Simulation summary

Formula	Symmetry	Method	Remark	Result
IO₂F	Cc, No. 9	DFT-LDA	doubtful: it relaxed to a cell whose proportions differ from the given one's by over 8%	volume of the unit cell 223.4 Å³; number of formula units Z 4
Pd₉Ni₃Ti₄	P6̄m2, No. 187	r2SCAN meta-GGA	-	volume of the conventional unit cell (Z = 1) 224.0 Å³